crystal & symmetry & case & functional & result \\
\hline
C$_2$HgN$_2$Te$_2$ & P2$_1$/c, #14 & - & HSE06+D3 & frequency of the lowest Γ-point optical mode (negative values denote imaginary frequencies) 17.47 cm⁻¹ \\
In$_3$AlNAs$_3$ & Pmm2, #25 & at 2 GPa & hybrid DFT (HSE06) & frequency of the lowest Γ-point optical mode (negative values denote imaginary frequencies) 39.01 cm⁻¹ \\
Ti$_2$GaSn & I$\bar{4}$m2, #119 & - & DFT (r2SCAN) & frequency of the lowest Γ-point optical mode (negative values denote imaginary frequencies) 131.0 cm⁻¹; ρ$_{ab}$ (phonon-limited, 300 K) 30.64 μΩ·cm; phonon-limited electrical resistivity ρ$_c$ at 300 K 27.32 μΩ·cm; λ$_{ep}$ 0.326; electron MFP at 300 K 5.328 nm \\
Fr$_3$ScF$_6$ & I4/m, #87 & on the lattice of Fr3LuF6 & DFT (r2SCAN) & frequency of the lowest Γ-point optical mode (negative values denote imaginary frequencies) 12.41 cm⁻¹; one-third of the trace of the high-frequency dielectric tensor 2.299; directionally averaged long-wavelength refractive index 1.516; double refraction (n$_e$ − n$_o$) 0.007 \\